With DFT (PBEsol), we obtain for bismuth phosphide (BiP) (#160) a unit-cell volume (hexagonal axes, Z = 3) of 148.7 Å³. Calculations on ScAlGe (#63) with r²SCAN-L yield a conventional cell volume (Z = 4) of 213.7 Å³. Calculations on CdSc2SnO6 (#187) with r²SCAN+D3(BJ)-ATM yield a cell volume V of 130.9 Å³ and a number of atoms in the cell of 10. With DFT (r2SCAN), we obtain for Ru3Ge (P21/m) a volume of the unit cell (Z = 20) of 1091 Å³ and a volume per atom of 13.64 Å³. With DFT (r2SCAN), we obtain for Zr9Pt11 (#87) a unit cell volume of 741.6 Å³, a number of atoms in the cell of 40 and a volume per atom of 18.54 Å³. Calculations on hafnium dichloride (HfCl2) (#42) with r²SCAN+rVV10 yield a volume of the unit cell of 249.3 Å³ and a number of atoms in the cell of 12. Calculations on Pb2CrOsO6 (#225) with DFT (r2SCAN) yield a cell volume of 486.0 Å³ and a number of atoms in the cell of 40. Calculations on Sn3Ge (P3m1) with DFT (r2SCAN) yield a cell volume V of 128.2 Å³ and a number of atoms in the cell of 4. With PET-OMAD-S (machine-learned potential), we obtain for SrZn5 (P6/mmm) a unit cell volume (6 atoms) of 106.6 Å³. Calculations on SrFePt (Imma) with PET-OMat-S (machine-learned potential) yield a cell volume V (12 atoms) of 234.2 Å³. Calculations on Ca3Al2Ge3O12 garnet with DFT (r2SCAN) yield a volume of the conventional unit cell of 1779 Å³ and a number of atoms in the cell of 160. With HISS, we obtain for B2 CaCd (Pm-3m) a unit cell volume of 57.96 Å³ and a number of formula units Z of 1. Calculations on Hf3ZrTi4Ge4 (#38) with DFT (r2SCAN) yield a unit cell volume (24 atoms) of 425.2 Å³. With hybrid DFT (HSE06), we obtain for KRaSeF (P4/nmm) a volume of the conventional unit cell of 233.4 Å³, a number of atoms in the cell of 8 and a volume per atom of 29.17 Å³. Calculations on Sc3GaN4 (P4/mmm) with DFT (r2SCAN) yield a cell volume V (8 atoms) of 87.70 Å³. With r²SCAN+rVV10, we obtain for Nb2MoReTe8 (#156) a cell volume V of 320.5 Å³ and a number of atoms in the cell of 12.